First-principles data

Compound & Space group & System & Theory & Remark & Result \\
\hline
Mn2Pd5Pt & Pbam & - & r²SCAN & - & saturation magnetisation μ_0M_s 0.96 T; spin polarization of the density of states at the Fermi level -27 % \\
silica & C222$_{1}$ & +1.2% shear deformation between [100] and [010] & r²SCAN & - & strain energy 0.104 meV atom⁻¹; shear stress component 0.206 GPa \\
CsCdBr$_{2}$Cl & P4/mmm & (112)-oriented surface & r²SCAN & - & surface energy γ 0.19 J m-2 \\
CsNaFe$_{2}$I$_{8}$ & P-3 & - & r2SCAN+U+rVV10 & - & compression modulus 12 GPa \\
strontium orthoborate & Pnnm & element: O, face: (0 1 1) & r²SCAN & - & formation energy of a surface O vacancy 6.17 eV \\
Sr$_{2}$AmVO$_{6}$ & Fm-3m & - & r²SCAN & - & saturation magnetisation μ_0M_s 0.51 T; spin polarization of the density of states at the Fermi level 100 % \\
MnGe$_{3}$SSe$_{3}$ & Cm & - & PET-OMat-S (machine-learned potential) & not the ground state & compression modulus 36 GPa \\
InGa$_{7}$As$_{8}$ & F-43m & (100)-oriented surface, half a plane of Ga termination above 4 As & r²SCAN & - & surface energy γ 0.89 J m-2 \\
Fe2Co2Pd5Au3 & Cm & - & PET-OMat-S (machine-learned potential) & - & average volume per atom 14.9 Å³/atom \\
HfZrS$_{2}$Se$_{2}$ & - & Te$_\text{S}$ defect (next to 2 Hf and 1 Zr) in a sheet, substituted fraction x = 1/12 & r²SCAN & doubtful & E$_{vac}$ − E$_{CBM}$ 5.02 eV \\
C$_{3}$H$_{10}$N$_{2}$O$_{2}$ & Pna2$_{1}$ & - & r2SCAN+rVV10 shifted to the HSE06 gap & - & RI (long-wavelength limit) 1.52; high-frequency relative permittivity 2.30; index of refraction n for 589 nm light 1.53; Δn(λ → ∞) 0.091; birefringence (λ = 589 nm) 0.096; Abbe's number 62 \\
2H-copper gallium oxide & P6$_{3}$/mmc & V$_\text{Ga}^{0}$ defect, Ga-rich conditions & r²SCAN & - & formation energy before relaxation 7.80 eV \\
monolayer PtSTe stacked on monolayer In2Se3-oct & - & - & r2SCAN+rVV10 with HSE06 band edges & unreliable, as it has next to no gap; this method failed a lab check: barrier for holes & valence band discontinuity ΔE$_{v}$ (positive if higher in In$_{2}$Se$_{3}$-oct) -1.600 eV \\
CaPd$_{3}$In$_{5}$ & Cmcm & - & r²SCAN & - & mean net atomic charge of Ca from Bader analysis 1.50 e; mean net atomic charge of Pd from Bader analysis -0.97 e; mean net atomic charge of In from Bader analysis 0.28 e \\
CsK$_{2}$IrH$_{6}$ & Fm-3m & - & r2SCAN shifted to the HSE06 gap + SOC & - & direct absorption onset at α = 10 μm⁻¹ 5.24 eV; α$_{dir}$(589 nm) 0.00 per μm; theoretical maximum power conversion efficiency of a 0.5 μm thick solar cell from direct absorption 0.0 % \\
C$_{12}$H$_{12}$CdI$_{2}$N$_{2}$ & C2/c & - & r2SCAN+rVV10 shifted to the HSE06 gap & - & RI (long-wavelength limit) 1.91; high-frequency relative permittivity 3.66; index of refraction n for 589 nm light 1.99; Δn(λ → ∞) 0.360; birefringence (λ = 589 nm) 0.437; Abbe's number 14 \\